| Compound | Symmetry | Case | Method | Surface energy [J/m2] |
|---|---|---|---|---|
| (210)-oriented AlN surface | No. 225 | top layer AlN, then AlN | r²SCAN | 2.46 |
| AlCrO3 | R-3 | (01-12) surface | r²SCAN+U | 1.76 |
| (100)-oriented HgSO$_4$·H$_2$O surface | No. 33 | - | r²SCAN+rVV10 | 0.48 |
| ThSn2N | P4/nmm | (001) surface, another cut | r²SCAN | 0.83 |